First-principles data

Within DFT (r2SCAN), K3CaIrH6 [P312] is found to have a total magnetic moment of 0.00 μB per formula unit. Within DFT (r2SCAN), RbBa2PBr2 [P63/mmc] is found to have a total magnetic moment of 0.00 μB per formula unit. CsRbIrClBr5 [Imm2] was studied in AM05 (remark: doubtful: the smearing may have much effect on the result; another spin order may be lower), where its total spin moment per formula unit equals 1.07 μB. Fe7Ni2 [P-3m1] was studied in PBEsol+SOC, where its magnetic moment equals 19.22 μB per formula unit. Eu9O8Cl2 [R-3m] was studied in DFT (PBE), where its total spin moment per formula unit equals 62.78 μB. Within DFT (PBEsol), Mn2PtIn [F-43m] is found to have a net magnetic moment of 0.36 μB/formula unit. Within DFT (r2SCAN), RbNaRuO4 [P21/m] is found to have a net magnetic moment of 0.00 μB per formula unit. Within r2SCAN+rVV10, InGaCl4 [Pnna] is found to have a net moment of 0.00 μB per formula unit. Sc5Ta2C6F2 [R-3m] was studied in DFT (r2SCAN), where its magnetic moment equals 0.00 μB per formula unit. Within DFT (r2SCAN), Y2FeGe4O12 [P-1] (remark: another spin order may be lower) is found to have a total magnetic moment of 4.01 μB per formula unit. CsCl-type TiFe was studied in revTPSS, where its net magnetic moment equals 0.00 μB per formula unit. Sr2ZrSe4 [Cmmm] was studied in DFT (r2SCAN), where its magnetic moment equals 0.00 μB per formula unit. BaSrSn2N4 [I-4] was studied in DFT (r2SCAN), where its total magnetic moment equals 0.00 μB per formula unit. Within r2SCAN+U+rVV10, chromic bromide [R-3] is found to have a net moment per formula unit of 3.0 μB. Within DFT (r2SCAN), Cr3SnN [P-4m2] (remark: the magnetic order is undecided) is found to have a total spin moment of 0.00 μB/formula unit. Within DFT (PBE), Mn2RhPd [P4/mmm] (remark: not the ground state) is found to have a magnetic moment per formula unit of 8.92 μB. tetralithium silicate [P-43m] was studied in hybrid DFT (HSE06), where its magnetic moment equals 0.00 μB/formula unit. SmLuSi [I4/mmm] was studied in DFT (PBEsol) (remark: another spin order may be lower), where its magnetic moment equals 6.00 μB per formula unit. Within DFT (r2SCAN), ThTa2O7 [C2/m] is found to have a total magnetic moment of 0.00 μB per formula unit. Within DFT (PBEsol), YbMn2SbBi [P3m1] (remark: 4f moments left out) is found to have a total magnetic moment per formula unit of 0.01 μB. potassium metatitanate [Cmcm] was studied in DFT (r2SCAN), where its net magnetic moment per formula unit equals 0.00 μB. Within DFT (PBEsol), IrCr2SbO8 [Cmmm] (remark: another spin order may be lower) is found to have a net moment of 4.00 μB per formula unit. Within PBE+U, FeSO3F [P21/c] is found to have a magnetic moment of 0.00 μB per formula unit. Within MS2, B2 HfRh is found to have a total spin moment per formula unit of 0.00 μB. Within HSEsol, Rb3BiSe3 [P213] is found to have a total spin moment per formula unit of 0.00 μB. CoNiIr4 [P4/mmm] was studied in r2SCAN+rVV10 (remark: another spin order may be lower), where its magnetic moment equals 1.42 μB per formula unit. Ta5B6 [Cmmm] was studied in DFT (PBE), where its net magnetic moment equals 0.00 μB/formula unit. TmCu3I3Cl3 [P-31m] was studied in DFT (r2SCAN) (remark: 4f moments left out), where its total magnetic moment equals 0.00 μB per formula unit. Within r2SCANh, Zn8SbO5(BO3)2(OH)3 [C2] is found to have a magnetic moment of 0.00 μB/formula unit. SrCo2As2 [I4/mmm] was studied in BEEF-vdW (remark: other calculations of this phase find no net moment), where its magnetic moment equals 1.18 μB per formula unit. CoRuF6 [R-3] was studied in r2SCAN+U, where its magnetic moment per formula unit equals 0.00 μB. Pd3Co4Ni [Pm] was studied in DFT (r2SCAN) (remark: another spin order may be lower), where its net magnetic moment per formula unit equals 9.48 μB.